Calculated properties

We ran r²SCAN on ordered InAs0.75P0.25 in P-43m, #215 and found that its thermal-expansion term (dE_g/dT)_TE at 300 K is -0.09 meV/K, its thermal-expansion term of the zero-point band-gap renormalisation is -20 meV and its thermal expansion contribution to the band gap renormalization at 300 K (including zero-point expansion) is -33 meV.

We ran r²SCAN on wurtzite BP in P63mc and found that its temperature coefficient of the band gap at 300 K is -0.09 meV/K, its zero-point renormalization of the band gap is -68 meV, its vibrational correction to the energy gap at 300 K including zero-point motion is -79 meV, its Eg(300 K) − Eg(0 K) is -11 meV and its average electronic dielectric constant is 8.70. In the lab, BP (zinc-blende, F-43m) shows an electronic permittivity of 8.2.

We ran r²SCAN on B4 MgSe and found that its constant-volume temperature coefficient of the bandgap at 300 K is -0.87 meV/K, its band gap ZPR at fixed lattice parameters is -157 meV and its fixed-lattice el-ph ΔEg(300 K) including ZPR is -346 meV.

When ordered Sn0.75Ge0.25O2 in Immm, #71 is calculated with r²SCAN, the temperature coefficient of the band gap at 300 K is -0.51 meV/K, the zero-point renormalization of the band gap is -395 meV, the vibrational correction to the energy gap at 300 K including zero-point motion is -467 meV, the Eg(300 K) − Eg(0 K) is -72 meV and the average electronic dielectric constant is 4.10.

When BeCdGe2As4 in I-4, #82 is calculated with r²SCAN, the temperature coefficient of the band gap at 300 K is -0.31 meV/K, the zero-point renormalization of the band gap is -49 meV, the vibrational correction to the energy gap at 300 K including zero-point motion is -113 meV, the Eg(300 K) − Eg(0 K) is -64 meV and the average electronic dielectric constant is 13.00.

We ran r²SCAN on Mg2CdS3 in Fdd2 and found that its constant-volume temperature coefficient of the bandgap at 300 K is -0.78 meV/K, its band gap ZPR at fixed lattice parameters is -183 meV and its fixed-lattice el-ph ΔEg(300 K) including ZPR is -351 meV.

We ran r²SCAN on ordered ZnTe0.125Se0.875 in F-43m, #216 and found that its thermal-expansion term (dE_g/dT)_TE at 300 K is -0.08 meV/K, its thermal-expansion term of the zero-point band-gap renormalisation is -15 meV and its thermal expansion contribution to the band gap renormalization at 300 K (including zero-point expansion) is -28 meV.

When ordered In0.5Al0.5N in Pmc2_1, #26 is calculated with r²SCAN, the constant-volume temperature coefficient of the bandgap at 300 K is -0.30 meV/K, the band gap ZPR at fixed lattice parameters is -195 meV and the fixed-lattice el-ph ΔEg(300 K) including ZPR is -245 meV.